At the RS-DDH level, Mg2GeZnO4 (space group #25) shows a theoretical band-gap energy of 2.79 eV. At the r2SCAN shifted to the HSE06 gap level, YInTeO6 (space group P312) shows a static refractive index n(0) of 1.87, an optical permittivity ε_opt of 3.51, a n(589 nm) of 1.90, a birefringence in the long-wavelength limit of 0.048, a birefringence (λ = 589 nm) of 0.049 and an Abbe coefficient of 44. According to vdW-DF3-opt2, NaAlSi (space group P63/mmc) has an E_f of 0.00 eV/atom. According to r2SCAN+rVV10, Cs2Rb2BeAs2 (space group #166) has an in-plane (ab) electron effective mass of 0.30 mₑ and an electron effective mass along the c axis of 0.33 mₑ.